{"formula": "rhombohedral Ti2GaC", "sg": "R-3m", "xc": "PET-MAD-S 1.6 (machine-learned potential)", "unit cell volume (hexagonal axes) [Å³]": 163.5, "number of formula units Z": 3, "volume per atom [Å³]": 13.63}
{"formula": "Mn3NiRh4", "sg": "Pmmm", "xc": "DFT (r2SCAN)", "unit cell volume (8 atoms) [Å³]": 106.1}
{"formula": "Si2GeO6", "sg": "C2", "xc": "DFT (PBE)", "unit cell volume (Z = 2) [Å³]": 245.2}
{"formula": "cubic Ba2TiPtO6", "sg": "Fm-3m", "xc": "PET-OMat-S (machine-learned potential)", "unit cell volume (40 atoms) [Å³]": 532.3}
{"formula": "MgZnGe2O6", "sg": "Cm", "xc": "SevenNet-0 (machine-learned potential)", "unit cell volume (20 atoms) [Å³]": 226.7, "volume per atom [Å³]": 11.34}
{"formula": "SrPdPtSn", "sg": "R3m", "xc": "DFT (r2SCAN)", "unit cell volume (hexagonal axes, Z = 3) [Å³]": 288.0}
{"formula": "tetragonal Co4PtCu4", "sg": "I4/mmm", "xc": "MACE-MPA-0 (machine-learned potential)", "unit cell volume (Z = 2) [Å³]": 217.0}
{"formula": "orthorhombic ZnGeN2", "sg": "Pna21", "xc": "DFT (PBE)", "unit cell volume [Å³]": 187.9, "number of formula units Z": 4, "volume per atom [Å³]": 11.74}
{"formula": "monoclinic CdAs2", "sg": "P21/c", "xc": "PET-MAD-S 1.6 (machine-learned potential)", "unit cell volume (Z = 8) [Å³]": 658.9, "volume per atom [Å³]": 27.45}
{"formula": "rhombohedral MgCdZnWO6", "sg": "R3", "xc": "r2SCAN+D3(BJ)-ATM", "unit cell volume (hexagonal axes) [Å³]": 333.7, "number of formula units Z": 3}
{"formula": "tetragonal Sr2AlBiO6", "sg": "P4/mmm", "xc": "SevenNet-l3i5 (machine-learned potential)", "unit cell volume [Å³]": 134.7, "number of formula units Z": 1, "volume per atom [Å³]": 13.47}
{"formula": "HgCl", "sg": "Fm-3m", "xc": "r2SCAN+D3(BJ)", "remark": "doubtful", "unit cell volume (8 atoms) [Å³]": 205.6}
{"formula": "Bi2O2Te", "sg": "I4/mmm", "xc": "PET-MAD-S 1.6 (machine-learned potential)", "unit cell volume [Å³]": 203.2, "number of formula units Z": 2}
{"formula": "cubic Li3Sb", "xc": "DFT-LDA", "unit cell volume (Z = 4) [Å³]": 262.5, "volume per atom [Å³]": 16.41}
{"formula": "Li2AuSc2O4Cl", "sg": "R-3m", "xc": "DFT (r2SCAN)", "unit cell volume (hexagonal axes, 30 atoms) [Å³]": 376.2}
{"formula": "triclinic MnCo5Pt4", "sg": "P-1", "xc": "DFT (r2SCAN)", "unit cell volume [Å³]": 263.0, "number of atoms in the cell": 20}